Calculations on BaSr2Hf3O9 [P-3m1] with MACE-MPA-0 (machine-learned potential) yield a cell volume V (15 atoms) of 216.3 Å³ and a volume per atom of 14.42 Å³.

With DFT (PBE), we obtain for Li5CuBeO3(O2)4 [Cm] a unit cell volume (Z = 2) of 336.6 Å³.